Bi2Ge2S7 (C2/m, #12) by MACE-MPA-0 (machine-learned potential) → conventional cell volume (Z = 2) 605.0 Å³, volume per atom 27.50 Å³
Au3CuSn4 intermetallic (P2/m, #10) by DFT-r2SCAN → conventional cell volume (8 atoms) 175.5 Å³
silver indium disulfide (AgInS2) (I41/amd, #141) by DFT-r2SCAN → conventional cell volume 321.6 Å³, number of atoms in the cell 16
RbMgBi intermetallic (P4/nmm, #129) by DFT-r2SCAN → conventional cell volume (6 atoms) 215.5 Å³